Task: estimate the r2SCAN+rVV10 with HSE06 band edges result for chalcopyrite ZnSnSb2 (110) on a monoclinic Ga4GeO8 (001) substrate.
Answer: barrier height for holes going from ZnSnSb2 to Ga4GeO8 3.30 eV and barrier height for electrons going from Ga4GeO8 to ZnSnSb2 -0.589 eV

Task: estimate the r2SCAN+rVV10 with HSE06 band edges result for tetragonal Bi2O2Se (103) on a cubic SrTiO3 (110) substrate.
Answer: barrier height for holes going from Bi2O2Se to SrTiO3 1.68 eV

Q: What does r2SCAN+rVV10 with HSE06 band edges give for I4mm Pb2ZrTiO6(110) [perovskite (100)] on Pm-3m BaSnO3(100)?
A: The barrier height for holes going from Pb2ZrTiO6 to BaSnO3 is 0.912 eV.

Task: estimate the r2SCAN+rVV10 with HSE06 band edges result for F-43m GaP(110) on Fm-3m Na2O(110).
Answer: barrier height for holes going from GaP to Na2O 2.56 eV and barrier height for electrons going from Na2O to GaP 1.18 eV

Q: What does r2SCAN+rVV10 with HSE06 band edges give for R-3c InF3(0001) on Pnma ScAlO3(110)?
A: The barrier height for holes going from InF3 to ScAlO3 is -2.37 eV and the barrier height for electrons going from ScAlO3 to InF3 is -2.47 eV.

Q: What does r2SCAN+rVV10 with HSE06 band edges give for R-3c Al2O3(01-12) on I-42d CuGaSe2(101)?
A: The barrier height for holes going from Al2O3 to CuGaSe2 is -3.10 eV and the barrier height for electrons going from CuGaSe2 to Al2O3 is 3.74 eV.

Task: estimate the r2SCAN+rVV10 with HSE06 band edges result for cubic NaBr (100) on a cubic AlAs (100) substrate, fit 2.
Answer: barrier height for holes going from NaBr to AlAs -3.00 eV and barrier height for electrons going from AlAs to NaBr 0.360 eV

Q: What does r2SCAN+rVV10 with HSE06 band edges give for monoclinic ZrS3 (001) on a half-Heusler YNiSb (110) substrate?
A: The barrier height for holes going from ZrS3 to YNiSb is -1.46 eV and the barrier height for electrons going from YNiSb to ZrS3 is 0.109 eV.

Task: estimate the r2SCAN+rVV10 with HSE06 band edges result for cubic InAs (110) on a tetragonal Ca4Sb2O (001) substrate.
Answer: barrier height for holes going from InAs to Ca4Sb2O -0.37 eV and barrier height for electrons going from Ca4Sb2O to InAs -1.45 eV

Q: What does r2SCAN+rVV10 with HSE06 band edges give for cubic TlBr (100) on a hexagonal ZnS (10-10) substrate?
A: The barrier height for holes going from TlBr to ZnS is 0.26 eV and the barrier height for electrons going from ZnS to TlBr is -1.33 eV.

Task: estimate the r2SCAN+rVV10 with HSE06 band edges result for cubic InP (100) on a hexagonal LaSeF (10-10) substrate.
Answer: barrier height for holes going from InP to LaSeF 0.0847 eV and barrier height for electrons going from LaSeF to InP -0.981 eV

Q: What does r2SCAN+rVV10 with HSE06 band edges give for tetragonal InGaSb2 (100) [zincblende (110)] on a tetragonal Sr3SiO5 (101) substrate?
A: The barrier height for holes going from InGaSb2 to Sr3SiO5 is 2.77 eV and the barrier height for electrons going from Sr3SiO5 to InGaSb2 is -2.73 eV.

Task: estimate the r2SCAN+rVV10 with HSE06 band edges result for P2/c YTaO4(001) on Cm InGa3N4(010) [wurtzite (11-20)].
Answer: barrier height for holes going from YTaO4 to InGa3N4 -1.71 eV and barrier height for electrons going from InGa3N4 to YTaO4 1.74 eV

Q: What does r2SCAN+rVV10 with HSE06 band edges give for P63/mmc MoSe2(0001) on Pnma SnS(100)?
A: The barrier height for holes going from MoSe2 to SnS is -0.602 eV and the barrier height for electrons going from SnS to MoSe2 is -0.430 eV.

Q: What does r2SCAN+rVV10 with HSE06 band edges give for orthorhombic Sc2S3 (001) on an orthorhombic Ca2Ge (011) substrate?
A: The barrier height for holes going from Sc2S3 to Ca2Ge is -1.30 eV and the barrier height for electrons going from Ca2Ge to Sc2S3 is -0.0618 eV.

Q: What does r2SCAN+rVV10 with HSE06 band edges give for tetragonal LuVO4 (100) on a trigonal Te (10-10) substrate?
A: The barrier height for holes going from LuVO4 to Te is -3.54 eV and the barrier height for electrons going from Te to LuVO4 is 0.47 eV.

Q: What does r2SCAN+rVV10 with HSE06 band edges give for F-43m ScNiSb(110) on I41/amd TiO2(101)?
A: The barrier height for holes going from ScNiSb to TiO2 is 3.49 eV and the barrier height for electrons going from TiO2 to ScNiSb is 0.26 eV.

Q: What does r2SCAN+rVV10 with HSE06 band edges give for Pa-3 MgTe2(110) on Pm-3m SrTiO3(110)?
A: The barrier height for holes going from MgTe2 to SrTiO3 is 2.91 eV and the barrier height for electrons going from SrTiO3 to MgTe2 is 1.31 eV.

Q: What does r2SCAN+rVV10 with HSE06 band edges give for HfO2 (010) (Pbca) on a cubic SrTe (100) substrate?
A: The barrier height for holes going from HfO2 to SrTe is -3.21 eV and the barrier height for electrons going from SrTe to HfO2 is 0.61 eV.

Task: estimate the r2SCAN+rVV10 with HSE06 band edges result for orthorhombic Ca3GeO (110) on a fluorite CaF2 (111) substrate, fit 3.
Answer: barrier height for holes going from Ca3GeO to CaF2 7.77 eV and barrier height for electrons going from CaF2 to Ca3GeO -1.11 eV

Task: estimate the r2SCAN+rVV10 with HSE06 band edges result for Fm-3m CaS(100) on I4/mmm K2HgO2(001).
Answer: barrier height for holes going from CaS to K2HgO2 1.41 eV and barrier height for electrons going from K2HgO2 to CaS 1.51 eV

Q: What does r2SCAN+rVV10 with HSE06 band edges give for cubic InP (100) on a cubic RuS2 (100) substrate?
A: The barrier height for holes going from InP to RuS2 is 0.72 eV and the barrier height for electrons going from RuS2 to InP is 0.36 eV.

Q: What does r2SCAN+rVV10 with HSE06 band edges give for orthorhombic MgB7 (001) on a rhombohedral Ca2Pt3O8 (0001) substrate?
A: The barrier height for holes going from MgB7 to Ca2Pt3O8 is 0.47 eV and the barrier height for electrons going from Ca2Pt3O8 to MgB7 is -0.33 eV.

Task: estimate the r2SCAN+rVV10 with HSE06 band edges result for cubic TlBr (100) on a PbFCl-type NdSF (001) substrate (remark: 4f levels left out).
Answer: barrier height for holes going from TlBr to NdSF 1.27 eV and barrier height for electrons going from NdSF to TlBr 1.07 eV

Task: estimate the r2SCAN+rVV10 with dielectric-dependent hybrid r2SCAN band edges result for tetragonal CdSnP2 (100) on a cubic GaAs (100) substrate, fit 2 (remark: not checked against measurements).
Answer: barrier height for holes going from CdSnP2 to GaAs -0.33 eV and barrier height for electrons going from GaAs to CdSnP2 -0.39 eV

Task: estimate the r2SCAN+rVV10 with HSE06 band edges result for orthorhombic BaTiO3 (010) on a tetragonal InGaP2 (100) [zincblende (110)] substrate.
Answer: barrier height for holes going from BaTiO3 to InGaP2 -3.22 eV and barrier height for electrons going from InGaP2 to BaTiO3 -1.48 eV

Q: What does r2SCAN+rVV10 with HSE06 band edges give for cubic Cu3VS4 (110) on a cubic CdSe (110) substrate?
A: The barrier height for holes going from Cu3VS4 to CdSe is 0.37 eV and the barrier height for electrons going from CdSe to Cu3VS4 is 0.98 eV.

Q: What does r2SCAN+rVV10 with HSE06 band edges give for F-43m CdSe(110) on P-4m2 InGaAs2(100) [zincblende (110)], fit 3 (remark: this method missed its lab check)?
A: The barrier height for holes going from CdSe to InGaAs2 is -1.05 eV and the barrier height for electrons going from InGaAs2 to CdSe is -0.22 eV.

Q: What does r2SCAN+rVV10 with HSE06 band edges give for cubic InSb (110) on a chalcopyrite CuInTe2 (110) substrate?
A: The barrier height for holes going from InSb to CuInTe2 is 0.384 eV and the barrier height for electrons going from CuInTe2 to InSb is -0.358 eV.

Task: estimate the r2SCAN+rVV10 with HSE06 band edges result for rhombohedral RbLuO2 (0001) on a hexagonal BN (0001) substrate.
Answer: barrier height for holes going from RbLuO2 to BN 4.46 eV and barrier height for electrons going from BN to RbLuO2 4.11 eV

Q: What does r2SCAN+rVV10 with HSE06 band edges give for Pnma Sb2Se3(101) on P-43m Cu3NbS4(110)?
A: The barrier height for holes going from Sb2Se3 to Cu3NbS4 is -0.23 eV and the barrier height for electrons going from Cu3NbS4 to Sb2Se3 is -1.47 eV.

Task: estimate the r2SCAN+rVV10 result for zinc-blende AlSb (111)B on a cubic InP (111)A substrate, fit 3 (remark: not checked against measurements).
Answer: barrier height for holes going from AlSb to InP 0.80 eV and barrier height for electrons going from InP to AlSb 1.01 eV